| Crystal | Space group | Theory | Result |
|---|---|---|---|
| NbTiSi₂P₂ | No. 99 | DFT-r2SCAN | smallest silicon–silicon separation d_min 2.41 angstrom; closest Ti–P contact distance 2.58 angstrom; closest Nb–P contact distance 2.61 angstrom |
| NbV5Ga6 | P2/m | DFT-r2SCAN | smallest gallium–gallium separation d_min 2.67 angstrom; smallest vanadium–vanadium separation d_min 2.70 angstrom; closest Nb–V contact distance 2.74 angstrom |
| RbCaPS4 | P21/m | r²SCAN+rVV10 | closest P–S contact distance 2.04 angstrom; closest Ca–S contact distance 2.83 angstrom; closest Rb–S contact distance 3.33 angstrom |
| TaInBa₂S₆ | No. 14 | r²SCAN+rVV10 | closest Ta–S contact distance 2.44 angstrom; closest In–S contact distance 2.60 angstrom; closest Ba–S contact distance 3.11 angstrom |